{"compound": "Fe2Ni5Rh", "space_group": "Pbam", "method": "r²SCAN + spin-orbit coupling", "MAE per unit volume [MJ/m³]": 0.15, "magnetocrystalline anisotropy energy [meV per magnetic atom]": 0.012, "anisotropy field Ba [T]": 0.28, "magnetic hardness parameter κ": 0.32, "upper bound on (BH)_max [kJ/m³]": 240, "total spin magnetisation (μ₀M_spin) [T]": 1.36}
{"compound": "La4CoInTe", "space_group": "#63", "method": "DFT (r2SCAN)", "N(EF) with SOC [per eV per atom]": 0.69}
{"compound": "Zr3Ti3Ge2P", "space_group": "#189", "system": "V(Ge)^×, supercell size: 27 atoms, reference: pure elements", "method": "DFT (PBEsol)", "ΔEf [eV]": 4.44}
{"compound": "Y2AgAu3Al4", "space_group": "#115", "method": "DFT (r2SCAN)", "superconducting energy gap [meV]": 0.035, "London magnetic penetration depth [nm]": 43, "coherence length [nm]": 3000, "γ (with electron-phonon mass enhancement) [mJ/(K² mol of formula units)]": 14, "N(EF) for both spins [per eV per atom]": 0.42, "free-carrier plasma frequency [eV]": 5.4}
{"compound": "C9H8N2O7S", "space_group": "P-1", "method": "hybrid DFT (HSE06)", "calculated E_gap [eV]": 2.82}
{"compound": "PdSnSe4", "space_group": "C2/m", "method": "r²SCAN+rVV10", "ratio of bulk modulus to shear modulus": 1.88, "longitudinal sound velocity vL [km s⁻¹]": 3.44, "transverse acoustic velocity [km s⁻¹]": 1.92, "average sound velocity [km s⁻¹]": 2.14, "Debye characteristic temperature [K]": 223, "minimum lattice thermal conductivity κ_min [W/(m·K)]": 0.50}
{"compound": "Ag12Au3Sn", "space_group": "P4/mmm", "method": "DFT (r2SCAN)", "elastic stiffness C11 [GPa]": 123, "elastic stiffness C12 [GPa]": 98.3, "elastic stiffness C13 [GPa]": 96.9, "elastic stiffness C33 [GPa]": 125, "elastic stiffness C44 [GPa]": 39.4, "elastic stiffness C66 [GPa]": 36.7}
{"compound": "RbLiZnBr4", "space_group": "#11", "method": "r²SCAN+rVV10", "distance to the convex hull [meV atom⁻¹]": 29, "atomisation energy per atom [eV per atom]": 2.94, "ρ [g/cm³]": 3.81}
{"compound": "Mg8Pd2Ag", "space_group": "#12", "method": "DFT (r2SCAN)", "absorptive part of the interband relative permittivity at 0.5 eV": 77, "absorptive part of the interband relative permittivity at 0.75 eV": 31, "absorptive part of the interband relative permittivity at 1 eV": 21, "absorptive part of the interband relative permittivity at 1.25 eV": 18, "absorptive part of the interband relative permittivity at 1.5 eV": 17, "absorptive part of the interband relative permittivity at 2 eV": 21}
{"compound": "cubic TiS2", "system": "-1.5% isotropic strain within the (110) plane", "method": "DFT (r2SCAN)", "remark": "doubtful", "minimum optical phonon frequency ω_min at the Γ point (imaginary modes negative) [cm^-1]": -40.41}
{"compound": "Fe5Al2", "space_group": "#166", "method": "hybrid DFT (HSE06)", "remark": "doubtful", "V/N [Å^3/atom]": 12.8}
{"compound": "La2MgIn2", "space_group": "#127", "method": "DFT (r2SCAN)", "magnetisation μ0M [T]": 0.043, "Fermi-level spin polarization [%]": 4}
{"compound": "Sc2Pt5Au", "space_group": "#55", "method": "DFT (r2SCAN)", "Sc 3d electron count per atom (filled states)": 1.8, "occupied Sc 3d band centre relative to EF [eV]": -3.10, "Pt 5d electron count per atom (filled states)": 9.0, "occupied Pt 5d band centre relative to EF [eV]": -3.22, "Au 5d electron count per atom (filled states)": 9.6, "occupied Au 5d band centre relative to EF [eV]": -4.86}
{"compound": "CuCoGaO4", "space_group": "#74", "method": "r²SCAN+U", "largest on-site spin moment (sphere-integrated) [Bohr magnetons]": 2.48, "relative energy of the lowest-lying non-altermagnetic spin structure (lowest altermagnet taken as zero) [meV per magnetic atom]": -46}
{"compound": "ErAlSi2", "space_group": "P-3m1", "method": "DFT (r2SCAN)", "net magnetic moment μ [μB per atom]": 0.71}
{"compound": "FeCo2SnN", "space_group": "P4/mmm", "method": "r²SCAN + spin-orbit coupling", "orbital magnetic moment of cobalt with spins along the a axis [Bohr magnetons]": 0.041, "orbital magnetic moment of nitrogen with spins along the a axis [Bohr magnetons]": -0.001}
{"compound": "W3NiP4", "space_group": "#6", "method": "DFT (r2SCAN)", "absorption cross section per unit volume of a small sphere in water from 400 to 700 nm [μm²/μm³]": 11, "absorption cross section per unit volume of a small sphere in water from 700 to 1350 nm [μm²/μm³]": 4.4}
{"compound": "β-BaZn2As2", "space_group": "I4/mmm", "system": "holes", "method": "r²SCAN + spin-orbit coupling", "remark": "The undoped crystal's own electrons and holes change the coefficient by 10 μV/K or more up to 10¹⁹ per cm³ at 300 K, up to 10²⁰ at 600 K and up to 10²⁰ at 900 K, and the second set's often at heavier doping and lower temperature too. Those values, of which some even have their sign reversed, hang on the overlap, and on giving electrons and holes the same relaxation time. r2SCAN can close a real gap. HSE06 gives these bands a gap of 0.27 eV", "Seebeck coefficient S at T = 300 K and doping concentration 1e+18 cm⁻³ [uV/K]": -3, "Seebeck coefficient S at T = 300 K and doping concentration 1e+19 cm⁻³ [uV/K]": 83, "Seebeck coefficient S at T = 300 K and doping concentration 1e+20 cm⁻³ [uV/K]": 61, "Seebeck coefficient S at T = 300 K and doping concentration 1e+21 cm⁻³ [uV/K]": 44}
{"compound": "GdNi7O12", "space_group": "Im-3", "method": "hybrid DFT (HSE06)", "calculated E_gap [eV]": 0.00}
{"compound": "Y4C5", "space_group": "#55", "system": "single copper impurity atom", "method": "DFT (r2SCAN)", "remark": "it replaces C", "E_sol at the solubility limit [eV]": 1.79, "solute misfit volume [Å³ per solute atom]": 2.2}
{"compound": "TaV2S3Se3", "space_group": "#8", "system": "at the lattice parameters of TaMo2S3Se3", "method": "rev-vdW-DF2", "density of states N(E) averaged over approximately EF ± 0.2 eV [states/eV per atom]": 0.553, "spin polarization around the Fermi energy [%]": -21.66, "largest atomic spin magnetic moment [Bohr magnetons]": 0.927}
{"compound": "ScAsTe", "space_group": "#62", "method": "vdW-DF-cx", "net magnetic moment μ [μB per atom]": 0.00}
{"compound": "NaAg5Cl8", "space_group": "#82", "method": "r²SCAN+rVV10", "absorption cross section per unit volume of a small sphere in water from 400 to 700 nm [μm²/μm³]": 5.8, "absorption cross section per unit volume of a small sphere in water from 700 to 1350 nm [μm²/μm³]": 21}
{"compound": "Rb3Bi3SnS8", "space_group": "#166", "method": "r²SCAN+rVV10", "nearest-neighbour Sn–S distance [Å]": 2.60, "nearest-neighbour Bi–S distance [Å]": 2.82, "nearest-neighbour Rb–S distance [Å]": 3.29}
{"compound": "FeAl2SnO6", "space_group": "P1", "method": "r²SCAN+U", "effective mass of holes at 19° to the bc-plane normal [m₀]": 25, "mh* (3° from b) [m₀]": 32}
{"compound": "La4OsRhFe2Si8", "space_group": "#8", "method": "hybrid DFT (HSE06)", "density of states N(E) averaged over approximately EF ± 0.4 eV [states/eV per atom]": 0.304}
{"compound": "Y3Pd2Au", "space_group": "#11", "method": "DFT (r2SCAN)", "remark": "metallic, and in good metals electrons carry most of the heat", "ratio of bulk modulus to shear modulus": 3.24, "longitudinal sound velocity vL [km s⁻¹]": 3.93, "transverse acoustic velocity [km s⁻¹]": 1.84, "average sound velocity [km s⁻¹]": 2.07, "Debye characteristic temperature [K]": 217, "minimum lattice thermal conductivity κ_min [W/(m·K)]": 0.53}
{"compound": "Pt3Cu2", "space_group": "#166", "method": "PET-OMAD-S (machine-learned potential)", "B0 [GPa]": 219}
{"compound": "2H-CuInO2", "space_group": "#194", "system": "conduction electrons", "method": "r²SCAN + spin-orbit coupling", "remark": "The undoped crystal's own electrons and holes change the coefficient by 10 μV/K or more up to 10¹⁸ per cm³ at 600 K and up to 10¹⁹ at 900 K, and the second set's often at heavier doping and lower temperature too. Those values hang on the gap, and on giving electrons and holes the same relaxation time. r2SCAN usually makes a gap too narrow. HSE06 gives these bands a gap of 1.68 eV", "Seebeck coefficient S at T = 600 K and doping concentration 1e+18 cm⁻³ [uV/K]": -452, "Seebeck coefficient S at T = 600 K and doping concentration 1e+19 cm⁻³ [uV/K]": -301, "Seebeck coefficient S at T = 600 K and doping concentration 1e+20 cm⁻³ [uV/K]": -130}
{"compound": "Sc2SiTe", "space_group": "R-3m", "system": "-1% biaxial strain in the (10-10) plane", "method": "hybrid DFT (HSE06)", "minimum optical phonon frequency ω_min at the Γ point (imaginary modes negative) [cm^-1]": 136.6}
{"compound": "EuSb2O4I", "space_group": "P4/mmm", "method": "DFT (r2SCAN)", "minimum optical phonon frequency ω_min at the Γ point (imaginary modes negative) [cm^-1]": 51.54}
{"compound": "BaAl2(P2O7)2", "space_group": "#2", "system": "O(i)", "method": "r²SCAN with HSE06 band edges", "zero-phonon transition energy for electron capture by the q = -1 defect [eV]": 3.64, "lattice reorganization energy λ (e⁻ capture, initial q = -1) [eV]": 1.68, "avg. phonon energy (e⁻ capture at q = -1) [meV]": 81, "classical barrier height Eb for radiationless electron capture at defect charge -1 [eV]": 0.57, "luminescence band maximum for radiative capture of an electron by the defect with charge -1 [eV]": 1.96, "emission FWHM at 300 K for electron capture in charge state -1 [eV]": 0.91}